Bi2Ge3O9 (space group P63/m) was studied in r2SCAN meta-GGA, where its cell volume V (Z = 2) equals 420.6 Å³.

Ni3ZrAs2 (space group C2/m) was studied in r2SCAN meta-GGA, where its cell volume V equals 499.7 Å³ and its number of atoms in the cell equals 36.

YbBa2F6 (space group Cmce) was studied in r2SCAN meta-GGA, where its cell volume (Z = 4) equals 645.1 Å³ and its volume per atom equals 17.92 Å³.

Within optB86b-vdW, Ni3Fe (space group I4/mmm) is found to have a unit-cell volume (Z = 2) of 86.50 Å³.

Within GGA-PBEsol, Al2CuPt (space group I-4m2) is found to have a unit cell volume of 108.9 Å³, a number of formula units Z of 2 and a volume per atom of 13.61 Å³.

InGaAl3N5 (space group R3m) was studied in r2SCAN+rVV10, where its unit cell volume (hexagonal axes, 30 atoms) equals 346.0 Å³.

Within GGA-PBE, Pt3Mo (space group P6_3/mmc) is found to have a unit-cell volume of 124.4 Å³ and a number of atoms in the cell of 8.

Within MS-PBEl, Zr2RuPt3Si4 (space group P-4m2) is found to have a volume of the conventional unit cell of 159.1 Å³ and a number of formula units Z of 1.